Calculated properties

Compound, Symmetry, Functional, Result
Na2SnZrSe3S, Pm, r2SCAN, volume of the conventional unit cell 193.7 Å³; number of atoms in the cell 8
Ba2Pd3Cu, R-3m, r2SCAN, unit cell volume (hexagonal axes) 381.4 Å³; number of formula units Z 3
Sn3SiO8, Immm, LDA, unit-cell volume 259.0 Å³; number of atoms in the cell 24
simple cubic elemental bismuth, -, rSCAN, unit cell volume 34.77 Å³; number of atoms in the cell 1
dilead trioxide (Pb2O3), P2_1/c, HSE06, conventional cell volume 312.2 Å³; number of formula units Z 4
Mn2MoCl7, C2, r2SCAN+rVV10, unit cell volume 895.6 Å³; number of atoms in the cell 40
NbPd4In, C2/m, r2SCAN, volume of the conventional unit cell 192.4 Å³; number of atoms in the cell 12
antimony(III) selenide (Sb2Se3), Pnma, PET-OMat-S+D3(BJ) (machine-learned potential), conventional cell volume (20 atoms) 527.9 Å³
TaRu8, I4/mmm, GFN1-xTB (tight binding), cell volume V (18 atoms) 252.5 Å³; volume per atom 14.03 Å³
MgPb3, Pm-3m, optB88-vdW, conventional cell volume 117.0 Å³; number of formula units Z 1
HgZn5S4Te2, R3, LDA, unit cell volume (hexagonal axes) 792.2 Å³; number of atoms in the cell 36
Ge3STe2, Cm, PET-OMat-S (machine-learned potential), volume of the conventional unit cell 314.1 Å³; number of formula units Z 2